First-principles data

Task: estimate the HSE06 result for SrLa2GeN4 (Cmcm).
Answer: computed minimum direct band gap 1.80 eV and computed Eg^SOC 1.49 eV

Task: estimate the HSE06+D3 result for TiBr2 (P6_3/mmc) (non-spin-polarized).
Answer: computed minimum direct band gap 1.31 eV and calculated density 5.43 g cm⁻³
As measured, TiBr2 (CdI2 type, P-3m1) has a density of 4.66 g/cm³ (X-ray diffraction).

Q: What does HSE06 give for Pb3AsF3 (P3m1)?
A: The computed minimum direct band gap is 1.09 eV.

Task: estimate the r2SCAN+rVV10 result for Cs2TbHoS4 (P-3m1) (remark: 4f levels left out).
Answer: computed minimum direct band gap 3.08 eV